Calculated properties

Cd3BeS4 (space group P-43m), carriers: holes by full matrix elements in PBEsol, on HSE06's bands → hole mobility μh (full matrix elements) 12 cm² V⁻¹ s⁻¹